Computed values

We ran r2SCAN on Fe3Si in Fm-3m (partner: Zn(0001)) and found that its W_adh with Zn(0001) (DFT, r²SCAN) is 2.11 J/m^2, its wetting ratio with the zinc (0001) surface calculated using the r²SCAN meta-GGA is 2.71 and its specific interfacial energy in contact with zinc (0001) using the r2SCAN functional is 0.42 J/m^2.